Task: estimate the r2SCAN result for Al2 Ga1 Hf1 Zn3 (C2/m).
Answer: volume of the unit cell (Z = 2) 249.0 Å³ and volume per atom 17.78 Å³

Task: estimate the r2SCAN result for Al1 As4 Ge1 In1 Mg1 (I-4).
Answer: volume of the unit cell (Z = 2) 400.3 Å³ and volume per atom 25.02 Å³

Task: estimate the PBE result for Al2 Ce2 Ge1 Si1 (Imm2).
Answer: volume of the unit cell (12 atoms) 263.0 Å³

Q: What does r2SCAN+rVV10 give for Ag3 Cl8 Rh1 (C222)?
A: The volume of the unit cell is 566.2 Å³, the number of atoms in the cell is 24 and the volume per atom is 23.59 Å³.

Task: estimate the r2SCAN+rVV10 result for Ca1 Cs1 O4 P1 (I-4).
Answer: volume of the unit cell (Z = 2) 301.3 Å³ and volume per atom 21.52 Å³

Task: estimate the r2SCAN+rVV10 result for I6 Sr1 Th1 (P-31c).
Answer: volume of the unit cell 731.5 Å³, number of formula units Z 2 and volume per atom 45.72 Å³

Q: What does PBEsol give for GaB2As3 (I-4m2)?
A: The volume of the unit cell is 195.2 Å³ and the number of atoms in the cell is 12.

Task: estimate the r2SCAN result for CsNa2CuO2 (I4/mmm).
Answer: volume of the unit cell (Z = 2) 211.8 Å³